DFT (r2SCAN) run on tetragonal Ir2TaZrSr [I-4m2, tetragonal] finished: electronic density of states N(E_F) with SO coupling = 0.55 per eV per atom
DFT (r2SCAN) run on orthorhombic AuPtCaSr [Amm2, orthorhombic] finished: electronic density of states N(E_F) with SO coupling = 0.39 per eV per atom
DFT (r2SCAN) run on orthorhombic Zr6Sb2As [Amm2, orthorhombic] finished: electronic density of states N(E_F) with SO coupling = 0.92 per eV per atom
DFT (r2SCAN) run on tetragonal PtPd2Ba4 [I-42d, tetragonal] finished: electronic density of states N(E_F) with SO coupling = 0.46 per eV per atom
DFT (r2SCAN) run on orthorhombic Hf3GeN [Cmcm, orthorhombic] finished: electronic density of states N(E_F) with SO coupling = 0.40 per eV per atom
DFT (r2SCAN) run on tetragonal Ni12MnSb3 [P4/mmm, tetragonal] finished: electronic density of states N(E_F) with SO coupling = 0.62 per eV per atom
DFT (r2SCAN) run on orthorhombic Zn2CuIr [Pmmn, orthorhombic] finished: electronic density of states N(E_F) with SO coupling = 0.28 per eV per atom, E_coh (SOC) = 3.50 eV atom⁻¹
DFT (r2SCAN) run on monoclinic Au4SrBa8 [C2/m, monoclinic] finished: electronic density of states N(E_F) with SO coupling = 0.76 per eV per atom
DFT (r2SCAN) run on orthorhombic SnAuMg4 [Pnma, orthorhombic] finished: electronic density of states N(E_F) with SO coupling = 0.34 per eV per atom
DFT (r2SCAN) run on tetragonal Zn4Au3RhLa2 [P-4m2, tetragonal] finished: electronic density of states N(E_F) with SO coupling = 0.52 per eV per atom
DFT (r2SCAN) run on tetragonal AuY2Ge2 [P4/mbm, tetragonal] finished: electronic density of states N(E_F) with SO coupling = 0.44 per eV per atom
DFT (r2SCAN) run on RuPd4Pt5 [P4/mmm] finished: electronic density of states N(E_F) with SO coupling = 1.49 per eV per atom